LuMoO4Br [P-1]; DFT-HSE06; electronic dielectric constant: 3.68; refr. index: 1.92; birefringence Δn: 0.087; sub-gap reflectivity R: 0.099; optical polarizability: 13.5 Å³ per formula unit
Cd2Sn2AsP3 [C2, No. 5], In substitutional on Cd (InCd), under the most favorable growth conditions for the defect; r2SCAN+rVV10 with HSE06 band edges; defect formation energy of the +1 charge state for E_F at the valence band edge: -0.55 eV; defect formation energy of the 0 charge state for E_F at the valence band edge: 0.41 eV
BaLaAgTeS2 [Cmcm, No. 63]; HSE06 + SOC; relaxation-time-normalized electrical conductivity of the undoped crystal at 900 K: 9.4e-05 ×10¹⁸ per Ω m s
SrAlGeF [P4/nmm, No. 129]; DFT-r2SCAN; avg. on-site spring constant k of Sr: 91 N/m; avg. on-site spring constant k of Al: 115 N/m; avg. on-site spring constant k of Ge: 116 N/m; avg. on-site spring constant k of F: 73 N/m
Zr4TiGe3 [I4/mcm, No. 140], (1 1 0) surface; DFT-r2SCAN; surface energy per unit area: 1.88 J/m²
Bi6ZrO8(PO4)2 [C2]; DFT-r2SCAN; second-order elastic constant C46: 2.1 GPa
ScCuSi [P63/mmc, No. 194]; DFT-r2SCAN; mass density: 4.76 g cm⁻³; cohesion energy: 4.85 eV/atom; density of states at the Fermi level: 0.395 per eV per atom; vs experiment: ScCuSi (TiNiSi type, Pnma): density 4.81 g/cm³ (X-ray density, X-ray diffraction)
hafnium indium carbide MAX phase [P63/mmc, No. 194]; DFT-r2SCAN; maximum phonon energy: 78 meV
LuCd4O(BO3)3 [Cm]; optB86b-vdW; calculated energy band gap: 2.06 eV
Cs4Pu3Si4O17 [C2/m, No. 12]; DFT-HSE06; calculated energy band gap: 1.22 eV
CuSnSbSe3 [P21/m, No. 11]; r2SCAN + SOC (remark: The undoped crystal's own electrons and holes change the coefficient by 10 μV/K or more up to 10¹⁹ per cm³ at 600 K and up to 10²⁰ at 900 K, and the second set's often at heavier doping and lower temperature too. Those values, of which some even have their sign reversed, hang on the gap, and on giving electrons and holes the same relaxation time. r2SCAN usually makes a gap too narrow. HSE06 gives these bands a gap of 0.66 eV); conductivity-to-relaxation-time ratio (undoped, most conductive direction, 300 K): 0.0023 ×10¹⁸ per Ω m s; conductivity-to-relaxation-time ratio (undoped, most conductive direction, 600 K): 0.42 ×10¹⁸ per Ω m s; conductivity-to-relaxation-time ratio (undoped, most conductive direction, 900 K): 2.8 ×10¹⁸ per Ω m s; second-highest principal conductivity over scattering time at 300 K without doping: 0.0018 ×10¹⁸ per Ω m s; second-highest principal conductivity over scattering time at 600 K without doping: 0.30 ×10¹⁸ per Ω m s; second-highest principal conductivity over scattering time at 900 K without doping: 2.0 ×10¹⁸ per Ω m s
BaCuB2O5 [C2, No. 5]; HSEsol; calculated lowest direct bandgap: 4.20 eV
Co7Ni2 [P-31m, No. 162]; DFT-HSE06; calculated energy band gap: 0.00 eV
CH3ClN4O4 [P21/c]; r2SCAN+rVV10; formation energy relative to the convex hull: 684 meV/atom; cohesion energy: 3.64 eV/atom; mass density: 2.14 g cm⁻³
Ca2Th4P5 [P-3m1, No. 164], wavelength: 555, thickness: 200; DFT-PBEsol; CIELAB red–green component: -3; color coordinate b*: -4; chroma C*: 5; flat-surface solar absorptance: 56 %; visible light transmittance of a film 200 nm thick: 0.00 %; width of the spectral range with hyperbolic behavior: 0.00 eV
LaCo5 [Imma, No. 74], (0 1 1) surface, outermost layer La, subsurface 2 Co; DFT-r2SCAN; workfunction: 2.72 eV
Mo2Ru3Ni [P-6m2, No. 187], sheared by +6.75% between the [11-20] and [1-100] axes; DFT-HSE06; calculated energy band gap: 0.00 eV
MnGaO3 [P-1]; DFT-HSE06; calculated energy band gap: 3.49 eV
ZnBeTe2 [P-4m2, No. 115]; DFT-r2SCAN; electronic dielectric permittivity ε_el (r2SCAN meta-GGA): 7.36
AcNi3Cu2 [P6/mmm, No. 191]; DFT-r2SCAN; width of the hyperbolic frequency range: 0.00 eV; mean imaginary part of the interband dielectric function from 800 to 2500 nm: 38
Sc2Ga3Sn3 [Pmmm, No. 47]; DFT-r2SCAN; modulus of rigidity (G): 18.3 GPa; elastic modulus (E): 50.5 GPa; Poisson coefficient: 0.38; mass density: 6.54 g cm⁻³; bulk modulus B: 71.5 GPa; universal anisotropic index: 0.89
Ca4SnS5 [I4/mmm]; DFT-r2SCAN; E_f: -2.04 eV/atom
C26H32Cd2N6O12 [P-1]; r2SCAN+rVV10; effective mass of holes in a direction inclined at 11° to [101]: 15 m_e; hole eff. mass (26° from bc-plane normal): 29 m_e
HfZrSi [P4/nmm, No. 129]; N12 (remark: without LO-TO splitting); highest phonon wavenumber at q = 0 (without LO–TO splitting): 353 cm-1